Computed values

chalcopyrite CuGaS2 in I-42d
functional: PET-MAD-S 1.6 (machine-learned potential)
wavenumber of the lowest-lying optical phonon at the Brillouin zone centre (negative if imaginary): 73.49 cm-1

TiAlCo2 in P4/mmm
functional: mBEEF
average volume per atom: 12.2 Å^3/atom